ZrAgF<sub>6</sub> (space group Fm-3m) by DFT-PBEsol → cell volume (Z = 4) 590.3 Å³, volume per atom 18.45 Å³
InPGe (space group P6<sub>3</sub>/mmc) by DFT-PBEsol → cell volume V (6 atoms) 125.2 Å³, volume per atom 20.86 Å³